DFT results

[isotropic Eliashberg theory in r²SCAN] YNb4TcRu4 intermetallic [P4/m]: superconducting temperature by isotropic Eliashberg theory = 5.4 K
[isotropic Eliashberg theory in PBEsol] LaOs2Ge2 (lanthanum osmium germanide) [I4/mmm]: superconducting temperature by isotropic Eliashberg theory = 0.0 K
[isotropic Eliashberg theory in PBEsol] ScGe2 [Cmcm]: superconducting temperature by isotropic Eliashberg theory = 0.5 K [measured: superconducting temperature = 1.31 K (ZrSi2 type, oC12)]
[isotropic Eliashberg theory in r²SCAN] CuCdSb (copper cadmium antimonide) [F-43m]: superconducting temperature by isotropic Eliashberg theory = 0.0 K
[isotropic Eliashberg theory in PBEsol] SrTl3 intermetallic [P63/mmc]: superconducting temperature by isotropic Eliashberg theory = 2.8 K
[isotropic Eliashberg theory in PBEsol] NiCaAsH2 [P-6m2]: superconducting temperature by isotropic Eliashberg theory = 0.2 K
[isotropic Eliashberg theory in PBEsol] NaPdAg intermetallic [Imma]: superconducting temperature by isotropic Eliashberg theory = 0.0 K
[isotropic Eliashberg theory in PBEsol] Ba2In3Ga intermetallic [Cm]: superconducting temperature by isotropic Eliashberg theory = 0.0 K